Computed values

At the r²SCAN level, BaLaZn₄ [P6/mmm] shows a reflectance (450 nm) of 51 %, a reflectance (550 nm) of 57 %, a reflectance (633 nm) of 62 % and a reflectance (650 nm) of 61 %.